{"formula": "Zr₅Pb₃ in contact with Ge (110)", "xc": "r2SCAN with HSE06 band edges", "remark": "this method failed its lab check", "Schottky barrier to the conduction band [eV]": 0.64, "Schottky barrier to the valence band [eV]": 0.01}
{"formula": "Pt (001) deposited on bixbyite-type In₂O₃ (110)", "xc": "r2SCAN+rVV10 with HSE06 band edges", "Schottky barrier to the conduction band [eV]": 0.240}
{"formula": "Nb (110)/La₂O₂S (0001), coincidence cell 2", "xc": "r2SCAN+rVV10 with HSE06 band edges", "remark": "this method failed a lab check: a barrier's change between two metals on one substrate", "Schottky barrier to the conduction band [eV]": 0.702, "Schottky barrier to the valence band [eV]": 3.38}
{"formula": "MnNi₃ in contact with 6H-SiC (0001)", "xc": "r2SCAN with HSE06 band edges", "remark": "this method failed its lab check", "Schottky barrier to the conduction band [eV]": 1.36, "Schottky barrier to the valence band [eV]": 1.55}
{"formula": "monoclinic MoO₂ (101̄)/KNdS₂ (101̄4)", "xc": "r2SCAN+rVV10 with HSE06 band edges", "remark": "this method failed a lab check: a barrier's change between two metals on one substrate; 4f levels left out", "Schottky barrier to the conduction band [eV]": 2.19, "Schottky barrier to the valence band [eV]": 0.887}
{"formula": "rock-salt NbN (100)/KLaO₂ (0001)", "xc": "r2SCAN+rVV10 with HSE06 band edges", "remark": "this method failed a lab check: a barrier's change between two metals on one substrate", "Schottky barrier to the conduction band [eV]": 4.39, "Schottky barrier to the valence band [eV]": 0.739}
{"formula": "Pb in contact with GaAs (001)", "xc": "r2SCAN with HSE06 band edges", "remark": "this method failed a lab check: a barrier's change between two contacts on one III–V crystal; this method failed a lab check: a barrier's change between two nitrides or other such compounds on Si or Ge", "Schottky barrier to the conduction band [eV]": 1.01, "Schottky barrier to the valence band [eV]": 0.211, "expt.": "Pb on GaAs: Schottky barrier for electrons 0.91 eV (300 K, n-type; average where reported values spread), Schottky barrier for holes 0.52 eV (single crystal, (100) face, p-type, I-V)"}
{"formula": "ZrGa2 on Si(001)", "xc": "r2SCAN with HSE06 band edges", "remark": "this method failed its lab check", "Schottky barrier to the conduction band [eV]": 0.31, "Schottky barrier to the valence band [eV]": 0.80}
{"formula": "PdSn₃ in contact with AlGaN₂ (101̄0)", "xc": "r2SCAN with HSE06 band edges", "remark": "this method failed its lab check", "Schottky barrier to the conduction band [eV]": 2.01, "Schottky barrier to the valence band [eV]": 2.17}
{"formula": "CrSb (101̄0)/V₂MoO₈ (010)", "xc": "r2SCAN+rVV10 with HSE06 band edges", "remark": "this method failed a lab check: a barrier's change between two metals on one substrate", "Schottky barrier to the conduction band [eV]": 0.0109, "Schottky barrier to the valence band [eV]": 1.94}
{"formula": "Ga (010) deposited on YF₃ (111)", "xc": "r2SCAN+rVV10 with HSE06 band edges", "Schottky barrier to the conduction band [eV]": 4.09}
{"formula": "MoN (101̄0)/InVO₄ (011)", "xc": "r2SCAN+rVV10 with HSE06 band edges", "remark": "this method failed a lab check: a barrier's change between two metals on one substrate", "Schottky barrier to the conduction band [eV]": 0.80, "Schottky barrier to the valence band [eV]": 3.85}
{"formula": "Sb (0001) deposited on Li₃PO₄ (010)", "xc": "r2SCAN+rVV10 with HSE06 band edges", "Schottky barrier to the conduction band [eV]": 4.97}
{"formula": "Ag (111) deposited on rutile-type SiO₂ (100)", "xc": "r2SCAN+rVV10 with HSE06 band edges", "Schottky barrier to the conduction band [eV]": 2.16, "expt.": "Ag on SiO2 (amorphous): Schottky barrier for electrons 4.2 eV (film, metal Fermi level to oxide conduction band edge)"}
{"formula": "Mo₃Ga (110)/orthorhombic perovskite BaTiO₃ (010)", "xc": "r2SCAN+rVV10 with HSE06 band edges", "remark": "this method failed a lab check: a barrier's change between two metals on one substrate", "Schottky barrier to the conduction band [eV]": 0.11, "Schottky barrier to the valence band [eV]": 3.40}
{"formula": "VS₂/InSe monolayer", "xc": "r2SCAN+rVV10 with HSE06 band edges", "remark": "this method failed a lab check: a barrier's change between two contacts, against spectra", "Schottky barrier to the conduction band [eV]": 1.35, "Schottky barrier to the valence band [eV]": 1.06}